First-principles data

## TiMnIrSi (titanium manganese iridium silicide) (#216)
r2SCAN results
energy separation between the two highest valence bands: 0.00 eV

## BeZnPb2As4 (beryllium zinc lead arsenide) (#82)
HSE06 results
theoretical E_g^dir: 0.18 eV